Formula	Symmetry	System	Method	Remark	Result
BeSnN2	#33	-	r²SCAN	-	static dielectric constant 11.5
In2B2PAs3	#8	-0.75% (010) biaxial strain	HSE06	-	calculated smallest direct gap 0.445 eV
LaHf2Rh2	#139	-	r²SCAN	-	permittivity at 633 nm (ε1) 0.44; permittivity at 633 nm (ε2) 21
K4NaNp3O8	#166	-	r2SCAN+U	-	plasma frequency 0.37 eV; rms Fermi velocity 1.02 ×10⁵ m/s; resistivity times mean free path 378 ×10⁻¹⁶ Ω m²; lowest plasma frequency 0.06 eV; highest plasma frequency 0.46 eV; resistivity times mean free path along best axis 256 ×10⁻¹⁶ Ω m²
YCu3Zn2	#65	-	r²SCAN	-	interband ε2 (3 eV) 6.8; interband ε2 (5 eV) 7.5
CoBiS	#31	-	r²SCAN	without LO-TO splitting	highest zone-center phonon frequency 325 cm⁻¹
Y8CTe3S3	#166	Vac_Te^{0}, 30-atom cell, μi = μi(pure element)	r²SCAN	-	formation energy 3.73 eV
Tl2Ti3O7	#11	-	r²SCAN	-	electrons per atom (filled shells, Tl 6s) 1.8; band centre from the valence band top (filled shells, Tl 6s) -2.99 eV; electrons per atom (filled shells, Tl 6p) 0.6; band centre from the valence band top (filled shells, Tl 6p) -2.73 eV; electrons per atom (filled shells, Ti 3d) 2.0; band centre from the valence band top (filled shells, Ti 3d) -3.16 eV